DFT results

Sr2Pt3Sn4Ge (P-4m2, no. 115) was studied in DFT-r2SCAN, where its mean Bader basin volume V_Bader of Sr equals 19.6 Å3, its mean Bader basin volume V_Bader of Pt equals 28.4 Å3, its mean Bader basin volume V_Bader of Sn equals 22.4 Å3 and its mean Bader basin volume V_Bader of Ge equals 23.1 Å3.
Within DFT-r2SCAN, YRu2SiC (Cmcm, no. 63) is found to have a mean Bader basin volume V_Bader of Y of 14.0 Å3, a mean Bader basin volume V_Bader of Ru of 17.4 Å3, a mean Bader basin volume V_Bader of Si of 13.5 Å3 and a mean Bader basin volume V_Bader of C of 12.4 Å3.
Within DFT-r2SCAN, L10 MnIr (P4/mmm) is found to have a mean Bader basin volume V_Bader of Mn of 9.6 Å3 and a mean Bader basin volume V_Bader of Ir of 17.5 Å3.
Within r2SCAN+U, BaMgVF6 (P-31c, no. 163) is found to have a mean Bader basin volume V_Bader of Ba of 26.1 Å3, a mean Bader basin volume V_Bader of Mg of 4.5 Å3, a mean Bader basin volume V_Bader of V of 10.6 Å3 and a mean Bader basin volume V_Bader of F of 16.3 Å3.
Within DFT-r2SCAN, ZrP2O7 (Pnnm, no. 58) is found to have a mean Bader basin volume V_Bader of Zr of 10.0 Å3, a mean Bader basin volume V_Bader of P of 2.7 Å3 and a mean Bader basin volume V_Bader of O of 17.5 Å3.
Within DFT-r2SCAN, Cs2CdF5 (P4/mmm, no. 123) is found to have a mean Bader basin volume V_Bader of Cs of 35.4 Å3, a mean Bader basin volume V_Bader of Cd of 12.3 Å3 and a mean Bader basin volume V_Bader of F of 16.6 Å3.
Within r2SCAN+rVV10, ordered Bi2Te1.5Se1.5 (Cm, no. 8) is found to have a mean Bader basin volume V_Bader of Bi of 25.6 Å3, a mean Bader basin volume V_Bader of Te of 40.7 Å3 and a mean Bader basin volume V_Bader of Se of 32.1 Å3.
Within DFT-r2SCAN, Sc6Si2SeS3 (C2/m) is found to have a mean Bader basin volume V_Bader of Sc of 11.1 Å3, a mean Bader basin volume V_Bader of Si of 28.8 Å3, a mean Bader basin volume V_Bader of Se of 28.1 Å3 and a mean Bader basin volume V_Bader of S of 25.9 Å3.
Sc4SbP2 (Cmcm, no. 63) was studied in DFT-r2SCAN, where its mean Bader basin volume V_Bader of Sc equals 13.1 Å3, its mean Bader basin volume V_Bader of Sb equals 39.9 Å3 and its mean Bader basin volume V_Bader of P equals 28.9 Å3.
Within DFT-r2SCAN, Ca14MgAl (Amm2, no. 38) is found to have a mean Bader basin volume V_Bader of Ca of 33.9 Å3, a mean Bader basin volume V_Bader of Mg of 72.0 Å3 and a mean Bader basin volume V_Bader of Al of 70.2 Å3.
Within DFT-r2SCAN, Ag5In3 (Cmmm, no. 65) is found to have a mean Bader basin volume V_Bader of Ag of 19.0 Å3 and a mean Bader basin volume V_Bader of In of 19.6 Å3.
CsHf2(AsO4)3 (R-3c, no. 167) was studied in DFT-r2SCAN, where its mean Bader basin volume V_Bader of Cs equals 35.8 Å3, its mean Bader basin volume V_Bader of Hf equals 10.0 Å3, its mean Bader basin volume V_Bader of As equals 7.5 Å3 and its mean Bader basin volume V_Bader of O equals 17.1 Å3.